{"compound": "K2CdGeSe4", "space_group": "I-4, no. 82", "method": "r²SCAN+rVV10", "energy separation ΔE to the next valence band [eV]": 0.63}
{"compound": "C7H4N2O2Se", "space_group": "P21", "method": "r²SCAN+rVV10", "energy separation ΔE to the next valence band [eV]": 0.04}
{"compound": "Ba2CaIn2As4", "space_group": "C2/m, no. 12", "method": "r²SCAN+rVV10", "energy separation ΔE to the next valence band [eV]": 0.32}
{"compound": "Rb2SrPbCl6", "space_group": "P2_1/c, no. 14", "method": "r²SCAN+rVV10", "energy separation ΔE to the next valence band [eV]": 0.00}
{"compound": "Bi3B7O12", "space_group": "P-1, no. 2", "method": "DFT (r2SCAN)", "energy separation ΔE to the next valence band [eV]": 0.57}
{"compound": "LaAu3(CN)6·3H2O", "space_group": "P6_3/mcm, no. 193", "method": "r²SCAN+rVV10", "energy separation ΔE to the next valence band [eV]": 0.00}
{"compound": "Na3HO", "space_group": "P21/m", "method": "DFT (r2SCAN)", "energy separation ΔE to the next valence band [eV]": 0.00}
{"compound": "Ca2(Cl2)(SO4)2", "space_group": "C2/m", "method": "DFT (r2SCAN)", "energy separation ΔE to the next valence band [eV]": 0.11}
{"compound": "Ag5VS4F2", "space_group": "Amm2, no. 38", "method": "DFT (r2SCAN)", "energy separation ΔE to the next valence band [eV]": 0.08}
{"compound": "K2PmDyS4", "space_group": "P2/m", "method": "r²SCAN+rVV10", "energy separation ΔE to the next valence band [eV]": 0.00}
{"compound": "Cs3BaPb2Cl9", "space_group": "P-3m1, no. 164", "method": "r²SCAN+rVV10", "energy separation ΔE to the next valence band [eV]": 1.36}
{"compound": "LiThAsO", "space_group": "P4/nmm", "method": "DFT (r2SCAN)", "energy separation ΔE to the next valence band [eV]": 0.00}
{"compound": "Sr3S2Cl2", "space_group": "C2/m, no. 12", "method": "r²SCAN+rVV10", "energy separation ΔE to the next valence band [eV]": 0.00}
{"compound": "Lu2WO6", "space_group": "C2/c, no. 15", "method": "DFT (r2SCAN)", "energy separation ΔE to the next valence band [eV]": 0.20}
{"compound": "Sr2PtTeO6", "space_group": "C2/m, no. 12", "method": "DFT (r2SCAN)", "energy separation ΔE to the next valence band [eV]": 0.48}
{"compound": "Ag3Mo3O9(AsO4)", "space_group": "P-1, no. 2", "method": "DFT (r2SCAN)", "energy separation ΔE to the next valence band [eV]": 0.00}